Simulation summary

r2SCAN+rVV10 run on Rb4H2IBr (space group P2/m) finished: EFG V_zz (I) = 5.60 ×10²¹ V/m², I-site field-gradient asymmetry parameter = 0.33, magnitude of e²qQ/h at the I site = 93.2 MHz, max. NQR freq. (I) = 27.4 MHz, EFG V_zz (Br) = 3.95 ×10²¹ V/m², Br-site field-gradient asymmetry parameter = 0.28
r2SCAN+rVV10 and r2SCAN run on InAlSe3 (space group Cmc21) finished: elastic constant C44 = 3.3 GPa, elastic constant C55 = 24.7 GPa, elastic constant C66 = 12.9 GPa
r2SCAN run on orthorhombic ZrIrAl (space group Pnma, No. 62) finished: electronic density of states at the Fermi level N(E_F) = 0.52 per eV per atom
PBEsol run on Ba3GeS5 (space group P-43m) finished: direction-averaged hole mass m_h (harmonic mean) = 0.882 mₑ, G_Hill = 13.72 GPa, Hill Young's modulus E_H = 37.19 GPa, C11 = 56.02 GPa, C12 = 36.27 GPa, C44 = 17.10 GPa
r2SCAN run on tetragonal BaZnIn3 (space group I-4m2, No. 119) finished: 5d-projected local density of states at the Fermi level per eV per barium atom = 0.36, 3d-projected local density of states at the Fermi level per eV per zinc atom = 0.008, 5s-projected local density of states at the Fermi level per eV per indium atom = 0.031, 5p-projected local density of states at the Fermi level per eV per indium atom = 0.36
AM05+U run on monoclinic K4AuCuAs2 (space group C2/m, No. 12) finished: calculated bandgap energy = 1.2 eV
Tersoff (force field) run on tetragonal ordered Ge0.25Si0.75 (space group I-42d, No. 122), -3% [100] uniaxial strain finished: volume per atom = 20 A^3/atom
r2SCAN run on Mg6RhPt2 (space group P-3m1) finished: N(E_F) with SOC = 0.42 per eV per atom, spin-orbit-corrected cohesive energy E_coh = 3.43 eV/atom